Calculated properties

Calculations on LiSrLaI$_{6}$ in P$\bar{3}$1c with r2SCAN meta-GGA yield a net moment of 0.00 μB/formula unit.